{"formula": "NaYCl4", "sg": "No. 13", "xc": "r2SCAN+rVV10", "formation energy per atom [eV atom⁻¹]": -2.5}
{"formula": "Cs2Mg3AcF12", "sg": "No. 166", "xc": "hybrid DFT (HSE06)", "theoretical energy gap for one spin direction [eV]": 9.53}
{"formula": "Al2PAs(11-20) surface", "sg": "No. 187", "case": "9.1 Å slab", "xc": "PBEsol+D3(BJ)", "theoretical Eg^dir [eV]": 0.975}
{"formula": "In2MoO6", "sg": "P42/mnm", "case": "Mo on In's site", "xc": "r2SCAN with HSE06 band edges", "remark": "further charges may be stable; Its formation energy is below zero at every Fermi level, so either the crystal takes up this defect in bulk, or a competing phase that would limit it isn't listed", "no. of unpaired electrons for defect charge +3": 0.00, "no. of unpaired electrons for defect charge +2": 1}
{"formula": "TlSrUBr6", "sg": "No. 163", "xc": "r2SCAN+U", "per-atom electron population of the occupied Tl(6s) states": 2.0, "centroid of the occupied Tl 6s PDOS (E_VBM = 0) [eV]": -5.10, "per-atom electron population of the occupied Tl(6p) states": 0.7, "per-atom electron population of the occupied U(6d) states": 1.7, "per-atom electron population of the occupied U(5f) states": 3.2, "centroid of the occupied U 5f PDOS (E_VBM = 0) [eV]": -0.08}
{"formula": "monoclinic HfS3(001) covered by tetragonal TaRu(101)", "xc": "r2SCAN+rVV10", "shortest distance across the interface [Å]": 2.27, "interfacial dipole [eV]": 0.02}
{"formula": "Mg2PI", "sg": "R3m", "xc": "DFT-PBEsol", "static relative permittivity": 23}
{"formula": "TlMnICl2", "sg": "P21/m", "xc": "r2SCAN+U+rVV10 shifted to the HSE06 gap", "energy at which direct absorption first reaches 1 per micrometre [eV]": 4.23, "theoretical E_onset − Eg [eV]": 0.12, "energy at which direct absorption first reaches 10 per micrometre [eV]": 4.34, "absorption coefficient at 589 nm from direct transitions [per μm]": 0.00, "ideal solar cell efficiency for a 0.5 μm thick absorber with direct absorption only [%]": 0.0}
{"formula": "Zn9O8(OH)F", "sg": "C2", "xc": "HSE06+D3", "crystal density [g/cm³]": 5.46, "E_hull (compound itself excluded from the hull) [meV atom⁻¹]": 40}
{"formula": "VAl", "sg": "No. 63", "xc": "PET-MAD-S 1.6 (machine-learned potential)", "ΔE (vs. Cmmm phase) [meV atom⁻¹]": 80.92}
{"formula": "Ge3(PO4)F3(10-10) surface", "sg": "No. 146", "case": "top layer Ge (out of Ge2O), then F (out of GeF), O, half a plane of F and PO, from the bulk band edges", "xc": "hybrid DFT (HSE06)", "surface IP [eV]": 8.0}
{"formula": "Y2Au2SiGe", "sg": "Cm", "xc": "PET-OMAD-S (machine-learned potential)", "K0 [GPa]": 98}
{"formula": "LaThCo4", "sg": "F-43m", "case": "no spin", "xc": "DFT (r2SCAN)", "crystal density [g/cm³]": 10.88, "cohesive energy of the solid [eV atom⁻¹]": 4.68, "N(EF) [per eV per atom]": 0.978}
{"formula": "Na5Gd4Si4O16F", "sg": "I-4", "xc": "DFT (r2SCAN)", "total magnetic moment per atom [μB per atom]": 0.0}
{"formula": "KDyS2", "sg": "No. 166", "case": "K self-interstitial (K_i)", "xc": "DD-RSH-CAM", "remark": "4f levels left out", "charge-state transition level (+1/0) referenced to the VBM [eV]": 3.90, "charge-state transition level (+1/0) under the CBM [eV]": 0.06}
{"formula": "Y2CuInS4", "sg": "No. 63", "xc": "DFT (r2SCAN)", "r2SCAN band gap without spin-orbit coupling [eV]": 0.84}